DFT results

RPA, on RPBE's structures run on Ba2PdGe3 [Fmmm], (111) surface, sites: 1 finished: H adsorption energy (RPA) = -0.10 eV, N adsorption energy (RPA) = 0.16 eV, hydrogen adsorption energy minus nitrogen adsorption energy within the random-phase approximation (RPA) = -0.26 eV
RPA, on RPBE's structures run on Au1 In3 Pd5 [P6_3/mcm], (10-10) surface finished: H adsorption energy (RPA) = -0.44 eV, RPA adsorption energy of CO = -0.96 eV, atomic hydrogen adsorption energy minus CO adsorption energy within the random-phase approximation (RPA) = 0.53 eV